With DFT (PBEsol), we obtain for IrZnIn<sub>2</sub> in P6<sub>3</sub>/mmc (remark: without LO-TO splitting) a maximum zone-center phonon frequency (no LO-TO splitting) of 204 1/cm. With r²SCAN+rVV10 shifted to the HSE06 gap, we obtain for barium sulphide in P6<sub>3</sub>/mmc an ordinary index n<sub>o</sub> at 589 nm (E ⊥ c) of 2.19 and a refractive index n<sub>c</sub> at 589 nm of 2.31. Experiment gives BaS (B1, rock salt, Fm-3m) a refractive index of 2.155 (at 589 nm). Experiment gives BaS (Fm-3m) a refractive index of 2.16 (at 590 nm). With hybrid DFT (HSE06), we obtain for Ba11Cd8Bi14 in C2/m a calculated energy band gap of 0.00 eV. Calculations on TiCoIrIn in F-43m with DFT (r2SCAN) yield a Bader partial charge averaged over Ti sites of 1.49 e, a Bader partial charge averaged over Co sites of -0.22 e, a Bader partial charge averaged over Ir sites of -1.72 e and a Bader partial charge averaged over In sites of 0.45 e. With r²SCAN+rVV10, we obtain for TlScI<sub>4</sub> in C2/m a Tl 6s orbital occupancy per atom of 2.0, a DOS-weighted average of E − E<sub>VBM</sub> over occupied Tl 6s states of -4.33 eV, a Tl 6p orbital occupancy per atom of 1.0, a Sc 3d orbital occupancy per atom of 1.6, an I 5p orbital occupancy per atom of 5.3 and a DOS-weighted average of E − E<sub>VBM</sub> over occupied I 5p states of -2.15 eV. Calculations on Ca<sub>6</sub>Sn<sub>2</sub>NF in Fm-3m (calculated at 300 K) with DFT (r2SCAN) yield a phonon frequency at which cumulative κ<sub>lat</sub> reaches 50% of the total of 66 1/cm and a phonon frequency at which cumulative κ<sub>lat</sub> reaches 90% of the total of 142 1/cm. Calculations on Sr<sub>2</sub>Pd<sub>2</sub>Sn in C2/c with DFT (r2SCAN) yield an imaginary part of the dielectric constant due to interband transitions at 0.5 eV of 53, an imaginary part of the dielectric constant due to interband transitions at 0.75 eV of 27, an imaginary part of the dielectric constant due to interband transitions at 1 eV of 21, an imaginary part of the dielectric constant due to interband transitions at 1.25 eV of 24, an imaginary part of the dielectric constant due to interband transitions at 1.5 eV of 18 and an imaginary part of the dielectric constant due to interband transitions at 2 eV of 14. With DFT (r2SCAN), we obtain for YAgSnS<sub>3</sub> in Pnma a conduction-band effective mass of 0.55 m0. With DFT (r2SCAN), we obtain for ZrAgZn<sub>14</sub> in Amm2 a wavelength at the reflectance minimum of 630 nm and a dip reflectance of 69 %. With DD-RSH-CAM, we obtain for InAl<sub>2</sub>P<sub>3</sub> in Imm2 (under 4 GPa pressure) a calculated energy band gap of 2.21 eV. Calculations on Cd2AlNO2 in Cmc21 with MACE-MPA-0 (machine-learned potential) yield a ΔH<sub>f</sub> of -1.30 eV/atom. Calculations on Na<sub>3</sub>ThPa<sub>2</sub>Te<sub>6</sub> in P-1 with r²SCAN+rVV10 yield a magnitude of m<sub>s</sub>(Th) with SOC of 0.35 μ_B, a magnitude of m<sub>s</sub>(Pa) with SOC of 1.36 μ_B and a total spin magnetization with SOC of 4.71 μB per formula unit.